Calculated properties

Zr2Co2Zn3 (space group C2/m) | r²SCAN | highest spin moment in any atom-centred sphere 1.14 μ_B
Gd2Si2O7 (gadolinium pyrosilicate) (space group P2_1/c) | r²SCAN | average on-site force constant of Gd 234 N/m | average on-site force constant of Si 716 N/m | average on-site force constant of O 291 N/m
Mg6ScS8 (space group Fm-3m) | r²SCAN | volume per atom 19 A^3/atom
MnAl (manganese aluminum) (space group P4/mmm), +3% [110] uniaxial strain | GGA-PBEsol | lattice parameter a 2.771 Å | length of lattice vector c 3.345 Å | density 5.297 g cm⁻³ | average nearest-neighbor distance 2.553 Å | distance from manganese to the closest atom in its first coordination shell 2.553 Å | maximum first-shell Mn–neighbour separation r_max 2.771 Å; vs measured: unstrained MnAl (τ (L1_0), P4/mmm): density = 5.2 g/cm³; unstrained MnAl (τ, tetragonally distorted CsCl type, P4/mmm): a = 2.77, c = 3.54 Å
LiGaSi2O6 clinopyroxene (space group C2/c), n-type conduction | r2SCAN with spin–orbit coupling | S at carrier concentration 1e+18 cm⁻³ and T = 900 K -537 μV K⁻¹ | S at carrier concentration 1e+19 cm⁻³ and T = 900 K -340 μV K⁻¹ | S at carrier concentration 1e+20 cm⁻³ and T = 900 K -158 μV K⁻¹
Zn2SiO4 (zinc silicate) (space group I-42m) | r²SCAN | largest electro-optic tensor element rij 0.28 pm/V | maximum n³r 1.46 pm/V | maximum n³r/ε with ε along the applied field 0.23 pm/V
ZrTiVO6 (space group Pca2_1) | r²SCAN | volume per atom 10 A^3/atom
La2CoPtGe4 (space group Amm2) | r²SCAN | average volume of lanthanum atoms by Bader partitioning 21.8 Å3 | average volume of cobalt atoms by Bader partitioning 14.6 Å3 | average volume of platinum atoms by Bader partitioning 23.0 Å3 | average volume of germanium atoms by Bader partitioning 20.2 Å3
Fm-3m HfN(100) deposited on Pmc2_1 AlInN2(010) [wurtzite (10-10)] | r2SCAN+rVV10 (remark: this method failed a lab check: work of separation) | ideal work of separation (W_sep) 2.52 J m-2
Cs2TlSb (space group P2_1/m) | r2SCAN+rVV10 | convex hull distance ΔE_hull 23 meV/atom | crystal binding energy relative to isolated atoms 2.15 eV atom⁻¹ | density 5.13 g cm⁻³ | formation energy with SOC -0.488 eV atom⁻¹
CoCrZrO5 (space group P2_1/c) | r2SCAN+U | density 5.68 g cm⁻³ | formation energy with respect to competing phases 122 meV/atom
defect chalcopyrite zinc aluminum telluride | r2SCAN with spin–orbit coupling | conductivity-to-relaxation-time ratio (undoped, a direction, 900 K) 7.3e-05 ×10¹⁸ per Ω m s | undoped electrical conductivity over relaxation time along the c axis at 900 K 8e-05 ×10¹⁸ per Ω m s
TiCuSi (space group Pnma) | r²SCAN | average Bader charge of Ti 1.36 e | average Bader charge of Cu -0.53 e | average Bader charge of Si -0.83 e
La3AlO (space group Pm-3m) | LDA | DOS near EF (about ±0.2 eV) 0.655 states/eV per atom
SnGe2 (space group P-3m1), biaxially strained by +1% in the (0001) plane, cell otherwise fixed | LDA | calculated energy gap 0.0 eV
Zr3GeO8 (space group I-42m), n-type conduction | r2SCAN with spin–orbit coupling | S at carrier concentration 1e+18 cm⁻³ and T = 600 K -768 μV K⁻¹ | S at carrier concentration 1e+19 cm⁻³ and T = 600 K -569 μV K⁻¹ | S at carrier concentration 1e+20 cm⁻³ and T = 600 K -373 μV K⁻¹ | S at carrier concentration 1e+21 cm⁻³ and T = 600 K -189 μV K⁻¹